Crystal; Space group; Theory; Absorption cross section per particle volume (C_abs/V) for a small sphere immersed in water, 400 to 700 nm [μm²/μm³]; Absorption cross section per particle volume (C_abs/V) for a small sphere immersed in water, 700 to 1350 nm [μm²/μm³]
CuIr5Ti6; Immm, orthorhombic; DFT-r2SCAN; 11; 4.5
Zr2FeCu; Fm-3m; DFT-r2SCAN; 15; 6.4
AlW3V8; R3m, rhombohedral; DFT-r2SCAN; 9.5; 3.5
LaSb2 (lanthanum diantimonide); Cmce, orthorhombic; r2SCAN+rVV10; 15; 6.8